We ran r2SCAN+rVV10 shifted to the HSE06 gap on NaLiNbCl6 (space group P-31c) and found that its calculated absorption edge offset above Eg is 0.16 eV, its photon energy hν at the 10 per micron onset of direct absorption is 4.21 eV, its α at 589 nm (direct transitions only) is 0.052 per μm and its ideal solar cell efficiency for a 0.5 μm thick absorber with direct absorption only is 12.3 %.